Calculated properties

1. Ce3AgGeS7 (P63), at 600 K: DFT-r2SCAN lattice component of thermal conductivity (κl) 0.99 W/(m K), isotopically pure κph 1.0 W/(m K), polycrystalline lattice thermal conductivity (100 nm grain size) 0.86 W/(m K), lattice component of thermal diffusivity 0.56 mm²/s, CV 1.78 MJ/(m³ K), Cv-weighted anharmonic phonon linewidth as % of frequency 4.8
2. Ga2AuLa3 (P4/mmm, no. 123): DFT-r2SCAN La–Ga nearest-neighbor distance 3.25 Å, La–Au nearest-neighbor distance 3.27 Å
3. Zn2Co3B2 (Cmmm, no. 65), ↑↓↑↓ spin stacking of (100) planes: DFT-PBEsol D_calc 8.161 g/cm³, mean NN distance 2.095 Å
4. Co12ScB6 (R-3m, no. 166): DFT-r2SCAN local magnetic moment on Sc -0.19 μB, local magnetic moment on B -0.06 μB
5. TaNb5 (Cmmm): DFT-r2SCAN lowest q = 0 optical phonon frequency ν_opt (minus sign if imaginary) 117.2 cm^-1
6. rhombohedral BiBa2SbO6, V(O) center: DFT-HSE06 E(+2/0) - E_VBM 1.48 eV, E_CBM - E(+2/0) 1.38 eV, E(0/-2) - E_VBM 2.49 eV, E_CBM - E(0/-2) 0.38 eV
7. Lu6Zn23 (Fm-3m): DFT-r2SCAN D_calc 8.93 g/cm³, energy above the lowest-energy combination of other phases 9 meV per atom, cohesive energy (E_coh) 2.39 eV atom⁻¹, N(EF) 0.28 per eV per atom
8. Y4BaTe6 (Cmcm, no. 63): r2SCAN+rVV10 Drude plasma frequency 2.36 eV, r.m.s. Fermi speed 4.40 ×10⁵ m/s, ρ0λ product 41.2 ×10⁻¹⁶ Ω m², min. plasma freq. 0.78 eV, largest principal plasma frequency 2.87 eV, product of resistivity and electron mean free path along the most favourable axis 27.7 ×10⁻¹⁶ Ω m²
9. Sc4GaInN6 (Cm, no. 8): HSEsol+SOC theoretical band gap 2.6 eV
10. Ni2CuO4 (Fd-3m, no. 227): r2SCAN+U lightness (L*) 58, a* value 19, C* 19
11. UIn2NaBr6 (R3, no. 146): r2SCAN+U electron band mass 1.70 m₀
12. K2RbCsI4 (P2/m, no. 10): DFT-HSE06 electron band mass 0.35 m₀
13. CuY2TlTe4 (Cmcm, no. 63): r2SCAN+rVV10 Te 5s electron count per atom (filled states) 1.7, Te 5s-band center vs. VBM (occupied states) -11.04 eV, Te 5p electron count per atom (filled states) 4.6, Te 5p-band center vs. VBM (occupied states) -2.55 eV
14. Zn4SiGe3O12 (Cm), +2% biaxial strain in the (010) plane: DFT-HSE06 maximum first-shell Zn–neighbour separation r_max 1.981 Å, out-of-plane strain ε⊥ for the (010) orientation -0.188 %
15. Ta2SrO6 (P-31m, no. 162), +1.2% equibiaxial strain in (10-10): HSE06+BSE exciton binding energy (lowest direct state) 1.137 eV, EX (lowest bright state) 4.925 eV, 589 nm refractive index with excitonic contributions included 2.087
16. CsN3 (R-3m, no. 166): DFT-PBEsol lowest q = 0 optical phonon frequency ν_opt (minus sign if imaginary) 98.35 cm^-1, mean high-frequency relative permittivity 2.332, n∞ (orientational average) 1.527, ne − no 0.354